{"compound": "intermetallic PtNiCu₂Al₆", "space_group": "P3m1", "system": "-0.5% biaxial strain in the (0001) plane", "method": "r2SCAN", "ε⊥ (normal to the (0001) plane) [%]": 0.214}